Simulation summary

| Compound | Space group | Functional | Result |
|---|---|---|---|
| MoPtNi₂ | I4/mmm | PBEsol | cell volume V 101.6 Å³; number of formula units Z 2 |
| MnFe2Al3 | Cmmm | MACE-MPA-0 (machine-learned potential) | cell volume V (Z = 2) 146.5 Å³; volume per atom 12.21 Å³ |
| Li2In(HPO4)(PO4) | P21 | r²SCAN | cell volume V (28 atoms) 300.4 Å³ |
| Eu3Cu2P2N | R-3m | r²SCAN | cell volume V (hexagonal axes) 450.0 Å³; number of formula units Z 3; volume per atom 18.75 Å³ |